Simulation summary

compound  space group  system  theory  result  lab value
GaF3  R-3c  -  HSE06+D3  theoretical smallest direct gap 7.75 eV; calculated density 4.52 g/cc; decomposition energy ΔE_d (compound minus competing phases) -976 meV atom⁻¹  band gap = 9.8 eV, density = 4.47 g/cm³ (rhombohedral)
VPdLiO₄  Imma  -  r2SCAN meta-GGA  theoretical smallest direct gap 1.39 eV  -
GaLiCs₂F₆  P-3m1  -  PBE0  theoretical smallest direct gap 9.40 eV; calculated density 4.31 g/cc; decomposition energy ΔE_d (compound minus competing phases) -1 meV atom⁻¹  -
Zn₃LiRbS₄  I-4m2  -  HSEsol  theoretical smallest direct gap 1.60 eV; calculated density 3.19 g/cc; decomposition energy ΔE_d (compound minus competing phases) 316 meV atom⁻¹  -
CaBAsO₅  P3₁  -  HSE06 hybrid DFT  theoretical smallest direct gap 5.78 eV  -
MnCoLiO₄  Imma  -  r²SCAN+U  theoretical smallest direct gap 2.31 eV  -
magnesium gallate  P4₁22  spin-restricted  r²SCAN+U  theoretical smallest direct gap 3.82 eV  -
Sr2ScO3Cl  P4/nmm  -  HSE06 hybrid DFT  theoretical smallest direct gap 5.86 eV  -